Computed values

Within r2SCAN+D4, PtAu2Se4 (P2/m, monoclinic) is found to have a total magnetic moment per formula unit of 0.00 μB.

Within r2SCAN+rVV10, Dy3Au4Zn2 (Amm2, orthorhombic) (remark: 4f moments left out) is found to have a total magnetic moment per formula unit of 0.00 μB.

Within DFT (r2SCAN), LiBiTi2O6 (P1, triclinic) is found to have a total magnetic moment per formula unit of 0.00 μB.

Within DFT (r2SCAN), CdV2N2O10 (Fdd2) (remark: another spin order may be lower) is found to have a total magnetic moment per formula unit of 2.00 μB.

Within DFT (PBE), antimony telluroiodide (C2/m, monoclinic) is found to have a total magnetic moment per formula unit of 0.00 μB.

Within r2SCAN+rVV10, TlZnF3 (Pm-3m, cubic) is found to have a total magnetic moment per formula unit of 0.00 μB.

Rb2TiBr5 (Pmmm, orthorhombic) was studied in r2SCAN+U+rVV10, where its total magnetic moment per formula unit equals 0.00 μB.

Within DFT (r2SCAN), CsLuS2 (P63/mmc, hexagonal) is found to have a total magnetic moment per formula unit of 0.00 μB.

Within HSE06+D3, As2Se2S (Cmc21, orthorhombic) is found to have a total magnetic moment per formula unit of 0.00 μB.

KCuAgAs4 (F222, orthorhombic) was studied in DFT (r2SCAN), where its total magnetic moment per formula unit equals 0.00 μB.

U2Mn3Si (P63/mmc, hexagonal) was studied in DFT (PBEsol) (remark: doubtful), where its total magnetic moment per formula unit equals 2.27 μB.

Within hybrid DFT (HSE06), Ca3NiMnO6 (R-3c, rhombohedral) (remark: not the ground state) is found to have a total magnetic moment per formula unit of 5.00 μB.